compound  symmetry  system  functional  result
Sc7Pd2TeSe  Imm2  -  r2SCAN  reflectance trough wavelength 410 nm; dip reflectance 33 %
Ba4CaCu3O9  Pm-3n  -  r2SCAN  Ba 5d partial density of states at the Fermi level per eV per Ba atom 0.021; Ca 3d partial density of states at the Fermi level per eV per Ca atom 0.012; Cu 3d partial density of states at the Fermi level per eV per Cu atom 0.31; O 2p partial density of states at the Fermi level per eV per O atom 0.33
Ag1 Mg1 Pd14  Amm2, #38  -  r2SCAN  Bader partial charge averaged over Mg sites 1.62 e; Bader partial charge averaged over Pd sites -0.11 e; Bader partial charge averaged over Ag sites -0.04 e
Cl1 Rh1 Te1  C2/m, #12  calculated at 600 K  r2SCAN+rVV10  wavenumber below which vibrational modes carry 50% of the heat current 56 cm^-1; wavenumber below which vibrational modes carry 90% of the heat current 100 cm^-1
zirconium trisulfide  P2₁/m, #11  n-type conduction  HSE06+SOC  900 K Seebeck coefficient when doped to 1e+18 carriers per cubic centimeter -642 uV/K; 900 K Seebeck coefficient when doped to 1e+19 carriers per cubic centimeter -444 uV/K; 900 K Seebeck coefficient when doped to 1e+20 carriers per cubic centimeter -248 uV/K; 900 K Seebeck coefficient when doped to 1e+21 carriers per cubic centimeter -90 uV/K
LuAP  R3̄c, #167  -  r2SCAN  slope of Eg versus pressure 36.4 meV/GPa; calculated volume deformation potential of the band gap aV -7.84 eV; calculated dE_g^dir/d ln V -7.84 eV; B 215 GPa
Na2PbCdCl6  R3  +1.5% uniaxial strain along [1-100], other dimensions held  r2SCAN  lowest zone-centre optic mode frequency (negative when imaginary) 61.08 cm^-1; orientationally averaged electronic relative permittivity εr,∞ 3.184; zero-frequency electronic refractive index (directional average) 1.784
Bi1 Sn4 Sr3  I4/mcm, #140  -  r2SCAN  imaginary part of the dielectric constant due to interband transitions at 3 eV 12; imaginary part of the dielectric constant due to interband transitions at 5 eV 6.1
CsGaP2  P21  -  r2SCAN  formation energy -0.56 eV atom⁻¹
Na1 Sb1  P2₁/c, #14  n-type conduction  HSE06+SOC  900 K Seebeck coefficient when doped to 1e+18 carriers per cubic centimeter -456 uV/K; 900 K Seebeck coefficient when doped to 1e+19 carriers per cubic centimeter -414 uV/K; 900 K Seebeck coefficient when doped to 1e+20 carriers per cubic centimeter -235 uV/K; 900 K Seebeck coefficient when doped to 1e+21 carriers per cubic centimeter -104 uV/K
Be1 Cd1 S4 Zn2  R3m, #160  -  SevenNet-0 (machine-learned potential)  G_Hill 25.46 GPa; Young's modulus E in the Hill approximation 67.88 GPa; c11 101.9 GPa; c12 51.03 GPa; c13 44.33 GPa; c33 129.2 GPa
C3 In2 N6  R3̄c, #167  holes in the valence band  r2SCAN+SOC  300 K Seebeck coefficient when doped to 1e+18 carriers per cubic centimeter 721 uV/K; 300 K Seebeck coefficient when doped to 1e+19 carriers per cubic centimeter 522 uV/K; 300 K Seebeck coefficient when doped to 1e+20 carriers per cubic centimeter 324 uV/K; 300 K Seebeck coefficient when doped to 1e+21 carriers per cubic centimeter 134 uV/K
ordered KI₀.₅Br₀.₅  R3̄m, #166  -  r2SCAN+rVV10  number of electrons in occupied 3p states per K atom 6.0; mean energy of the filled potassium 3p states measured from the valence band edge -12.21 eV; number of electrons in occupied 5p states per I atom 5.7; mean energy of the filled iodine 5p states measured from the valence band edge -0.55 eV; number of electrons in occupied 4p states per Br atom 5.8; mean energy of the filled bromine 4p states measured from the valence band edge -1.25 eV
Co1 Fe5 Mn1 Pt1  Amm2, #38  external pressure of 7.5 GPa  r2SCAN  net magnetic moment μ 2.37 μB per atom
F6 Lu1 Rh1  Fm3̄m, #225  -  r2SCAN shifted to the HSE06 gap  direct-transition absorption onset at α = 10 × 10⁴ cm⁻¹ 6.67 eV; linear absorption coefficient (direct transitions, 589 nm) 0.00 per μm; ideal solar conversion efficiency of a 0.5 micron thick PV cell without phonon-assisted absorption 0.0 %
C₈H₆CuN₃  P2₁/c, #14  -  r2SCAN+rVV10  calculated Eg 1.43 eV